tetragonal Hf₂N₂O (space group I4/mmm) was studied in HSE06 hybrid DFT, where its volume of the unit cell (Z = 2) equals 173.1 Å³ and its volume per atom equals 17.31 Å³. Within PBEsol+U, orthorhombic Ti₆N (space group Cmmm) is found to have a conventional cell volume of 217.3 Å³, a number of atoms in the cell of 14 and a volume per atom of 15.52 Å³.